DFT results

r2SCAN meta-GGA gives zirconium tantalum antimonide (Zr5TaSb2) (I4/mcm) a shear modulus of 55.0 GPa, an E-modulus of 141 GPa, a Poisson coefficient of 0.28, a ρ of 8.18 g/cc, a bulk modulus of elasticity of 109 GPa and an AU of 0.72.
r2SCAN meta-GGA gives Cr5S8 (C2/m) a shear modulus of 45 GPa and an E-modulus of 112 GPa.
r2SCAN meta-GGA predicts that barium ruthenium oxide (Ba2RuO3) (Immm) has a shear modulus of 37.5 GPa, an E-modulus of 99.7 GPa, a Poisson coefficient of 0.33, a ρ of 6.67 g/cc, a bulk modulus of elasticity of 96.2 GPa and an AU of 0.14.
r2SCAN meta-GGA gives Y2PdAl3 (P63/mmc) a shear modulus of 61.0 GPa, an E-modulus of 151 GPa, a Poisson coefficient of 0.24, a ρ of 5.17 g/cc, a bulk modulus of elasticity of 95.1 GPa and an AU of 0.01.
r2SCAN meta-GGA gives A15 V3Pd (Pm-3n) a shear modulus of 91 GPa and an E-modulus of 234 GPa.
r2SCAN meta-GGA predicts that sodium aluminum vanadium oxide (Na3Al2V3O12) (Ia-3d) has a shear modulus of 65 GPa and an E-modulus of 163 GPa.
r2SCAN meta-GGA gives L12 Fe3Ga a shear modulus of 60 GPa and an E-modulus of 161 GPa.
r2SCAN meta-GGA predicts that Ti2CuB2 (Cmmm) has a shear modulus of 149 GPa, an E-modulus of 357 GPa, a Poisson coefficient of 0.20, a ρ of 5.58 g/cc, a bulk modulus of elasticity of 195 GPa and an AU of 0.42.
r2SCAN meta-GGA predicts that YRh4In3 intermetallic (P4/mmm) has a shear modulus of 60.0 GPa, an E-modulus of 159 GPa, a Poisson coefficient of 0.33, a ρ of 10.2 g/cc, a bulk modulus of elasticity of 154 GPa and an AU of 0.67.
r2SCAN meta-GGA gives La2RhIn8 intermetallic (P4/mmm) a shear modulus of 37.0 GPa, an E-modulus of 93.4 GPa, a Poisson coefficient of 0.26, a ρ of 7.78 g/cc, a bulk modulus of elasticity of 65.1 GPa and an AU of 0.01.
r2SCAN meta-GGA gives CoAlO3 (P21/c) a shear modulus of 166 GPa and an E-modulus of 413 GPa.
r2SCAN meta-GGA gives ruthenium osmium phosphide (Ru3OsP4) (Pm) a shear modulus of 100 GPa and an E-modulus of 259 GPa.